{"compound": "Ta2Te homobilayer", "method": "r²SCAN+rVV10", "perpendicular interlayer spring constant per unit area (k⊥) [GPa/nm]": 64.7, "shear stiffness Ks [GPa/nm]": 10.3, "interlayer distance between facing atomic planes [Å]": 3.25}